Simulation summary

Q: What does r2SCAN+rVV10 give for O6Sn3W [C2/c, no. 15]?
A: The phonon free energy at 50 K is 57 meV per atom, the phonon free energy at 100 K is 53 meV per atom, the phonon free energy at 200 K is 39 meV per atom, the phonon free energy at 298 K is 16 meV per atom, the phonon free energy at 600 K is -91 meV per atom and the phonon free energy at 1000 K is -290 meV per atom.

Q: What does r2SCAN give for BiGd3O7 [Cmcm, no. 63]?
A: The phonon free energy at 50 K is 55 meV per atom, the phonon free energy at 100 K is 53 meV per atom, the phonon free energy at 200 K is 41 meV per atom, the phonon free energy at 298 K is 20 meV per atom, the phonon free energy at 600 K is -81 meV per atom and the phonon free energy at 1000 K is -272 meV per atom.

Task: estimate the r2SCAN+rVV10 result for ordered Mg0.5Hg0.5Se [P2_1/m, no. 11].
Answer: phonon free energy at 50 K 24 meV per atom, phonon free energy at 100 K 17 meV per atom, phonon free energy at 200 K -9 meV per atom, phonon free energy at 298 K -47 meV per atom, phonon free energy at 600 K -205 meV per atom and phonon free energy at 1000 K -475 meV per atom

Q: What does r2SCAN+rVV10 give for C5H6O6U [P2_1/c, no. 14]?
A: The phonon free energy at 50 K is 180 meV per atom, the phonon free energy at 100 K is 178 meV per atom, the phonon free energy at 200 K is 171 meV per atom, the phonon free energy at 298 K is 159 meV per atom, the phonon free energy at 600 K is 101 meV per atom and the phonon free energy at 1000 K is -17 meV per atom.

Task: estimate the r2SCAN+rVV10 result for Ag3C2O6 [P-1, no. 2].
Answer: phonon free energy at 50 K 87 meV per atom, phonon free energy at 100 K 84 meV per atom, phonon free energy at 200 K 70 meV per atom, phonon free energy at 298 K 48 meV per atom, phonon free energy at 600 K -51 meV per atom and phonon free energy at 1000 K -232 meV per atom

Q: What does r2SCAN give for N8TaTi7 [Fm-3m, no. 225]?
A: The phonon free energy at 50 K is 70 meV per atom, the phonon free energy at 100 K is 69 meV per atom, the phonon free energy at 200 K is 63 meV per atom, the phonon free energy at 298 K is 49 meV per atom, the phonon free energy at 600 K is -29 meV per atom and the phonon free energy at 1000 K is -186 meV per atom.

Q: What does r2SCAN+U give for CoNiO7P2 [C2, no. 5]?
A: The phonon free energy at 50 K is 90 meV per atom, the phonon free energy at 100 K is 89 meV per atom, the phonon free energy at 200 K is 81 meV per atom, the phonon free energy at 298 K is 67 meV per atom, the phonon free energy at 600 K is -8 meV per atom and the phonon free energy at 1000 K is -159 meV per atom.

Task: estimate the r2SCAN+U result for CaCo4Cu3O12 [Im-3, no. 204].
Answer: phonon free energy at 50 K 76 meV per atom, phonon free energy at 100 K 75 meV per atom, phonon free energy at 200 K 69 meV per atom, phonon free energy at 298 K 57 meV per atom, phonon free energy at 600 K -15 meV per atom and phonon free energy at 1000 K -165 meV per atom

Q: What does r2SCAN+rVV10 give for As2BaP [C2/m, no. 12]?
A: The phonon free energy at 50 K is 30 meV per atom, the phonon free energy at 100 K is 25 meV per atom, the phonon free energy at 200 K is 3 meV per atom, the phonon free energy at 298 K is -30 meV per atom, the phonon free energy at 600 K is -173 meV per atom and the phonon free energy at 1000 K is -422 meV per atom.

Q: What does r2SCAN give for MnS5Sr2Zr [Cmc2_1, no. 36]?
A: The phonon free energy at 50 K is 34 meV per atom, the phonon free energy at 100 K is 30 meV per atom, the phonon free energy at 200 K is 12 meV per atom, the phonon free energy at 298 K is -17 meV per atom, the phonon free energy at 600 K is -147 meV per atom and the phonon free energy at 1000 K is -379 meV per atom.

Q: What does r2SCAN give for AgBiO6Sr3 [R-3c, no. 167]?
A: The phonon free energy at 50 K is 45 meV per atom, the phonon free energy at 100 K is 42 meV per atom, the phonon free energy at 200 K is 26 meV per atom, the phonon free energy at 298 K is 1 meV per atom, the phonon free energy at 600 K is -116 meV per atom and the phonon free energy at 1000 K is -328 meV per atom.

Q: What does r2SCAN+rVV10 give for chalcopyrite CuInTe2?
A: The phonon free energy at 50 K is 20 meV per atom, the phonon free energy at 100 K is 14 meV per atom, the phonon free energy at 200 K is -14 meV per atom, the phonon free energy at 298 K is -53 meV per atom, the phonon free energy at 600 K is -218 meV per atom and the phonon free energy at 1000 K is -495 meV per atom.

Q: What does r2SCAN give for MgO10P2Ti2 [P2_1/c, no. 14]?
A: The phonon free energy at 50 K is 91 meV per atom, the phonon free energy at 100 K is 90 meV per atom, the phonon free energy at 200 K is 84 meV per atom, the phonon free energy at 298 K is 72 meV per atom, the phonon free energy at 600 K is 4 meV per atom and the phonon free energy at 1000 K is -138 meV per atom.

Q: What does r2SCAN+rVV10 give for BK3P2 [C2/c, no. 15]?
A: The phonon free energy at 50 K is 40 meV per atom, the phonon free energy at 100 K is 35 meV per atom, the phonon free energy at 200 K is 13 meV per atom, the phonon free energy at 298 K is -18 meV per atom, the phonon free energy at 600 K is -157 meV per atom and the phonon free energy at 1000 K is -397 meV per atom.

Task: estimate the r2SCAN+rVV10 result for HgKSnTe4Tl [I222, no. 23].
Answer: phonon free energy at 50 K 13 meV per atom, phonon free energy at 100 K 3 meV per atom, phonon free energy at 200 K -33 meV per atom, phonon free energy at 298 K -81 meV per atom, phonon free energy at 600 K -273 meV per atom and phonon free energy at 1000 K -587 meV per atom

Task: estimate the r2SCAN+rVV10 result for Te3Zr [P2_1/m, no. 11].
Answer: phonon free energy at 50 K 21 meV per atom, phonon free energy at 100 K 14 meV per atom, phonon free energy at 200 K -12 meV per atom, phonon free energy at 298 K -51 meV per atom, phonon free energy at 600 K -212 meV per atom and phonon free energy at 1000 K -487 meV per atom

Q: What does r2SCAN give for Cu2GaBSe4 [I-4]?
A: The phonon free energy at 50 K is 38 meV per atom, the phonon free energy at 100 K is 34 meV per atom, the phonon free energy at 200 K is 16 meV per atom, the phonon free energy at 298 K is -12 meV per atom, the phonon free energy at 600 K is -140 meV per atom and the phonon free energy at 1000 K is -367 meV per atom.

Q: What does r2SCAN give for SrCuScSe3 [Cmcm]?
A: The phonon free energy at 50 K is 25 meV per atom, the phonon free energy at 100 K is 20 meV per atom, the phonon free energy at 200 K is -2 meV per atom, the phonon free energy at 298 K is -36 meV per atom, the phonon free energy at 600 K is -184 meV per atom and the phonon free energy at 1000 K is -440 meV per atom.

Task: estimate the r2SCAN result for Lu4O12Zr3 [P-1, no. 2].
Answer: phonon free energy at 50 K 63 meV per atom, phonon free energy at 100 K 61 meV per atom, phonon free energy at 200 K 51 meV per atom, phonon free energy at 298 K 34 meV per atom, phonon free energy at 600 K -56 meV per atom and phonon free energy at 1000 K -231 meV per atom

Q: What does r2SCAN give for Mg2Sb2Zn [Ibam, no. 72]?
A: The phonon free energy at 50 K is 23 meV per atom, the phonon free energy at 100 K is 17 meV per atom, the phonon free energy at 200 K is -8 meV per atom, the phonon free energy at 298 K is -44 meV per atom, the phonon free energy at 600 K is -200 meV per atom and the phonon free energy at 1000 K is -466 meV per atom.

Task: estimate the r2SCAN+U result for CoF8Ni3 [C222, no. 21].
Answer: phonon free energy at 50 K 52 meV per atom, phonon free energy at 100 K 51 meV per atom, phonon free energy at 200 K 40 meV per atom, phonon free energy at 298 K 21 meV per atom, phonon free energy at 600 K -76 meV per atom and phonon free energy at 1000 K -262 meV per atom

Task: estimate the r2SCAN result for ordered Hg0.25Cd0.75O [Pmn2_1, no. 31].
Answer: phonon free energy at 50 K 43 meV per atom, phonon free energy at 100 K 38 meV per atom, phonon free energy at 200 K 19 meV per atom, phonon free energy at 298 K -9 meV per atom, phonon free energy at 600 K -136 meV per atom and phonon free energy at 1000 K -363 meV per atom

Q: What does r2SCAN give for CuGaSTe [I2_12_12_1, no. 24]?
A: The phonon free energy at 50 K is 30 meV per atom, the phonon free energy at 100 K is 25 meV per atom, the phonon free energy at 200 K is 4 meV per atom, the phonon free energy at 298 K is -27 meV per atom, the phonon free energy at 600 K is -168 meV per atom and the phonon free energy at 1000 K is -413 meV per atom.

Task: estimate the r2SCAN result for FeAl2Se3S [P1].
Answer: phonon free energy at 50 K 39 meV per atom, phonon free energy at 100 K 35 meV per atom, phonon free energy at 200 K 18 meV per atom, phonon free energy at 298 K -9 meV per atom, phonon free energy at 600 K -133 meV per atom and phonon free energy at 1000 K -356 meV per atom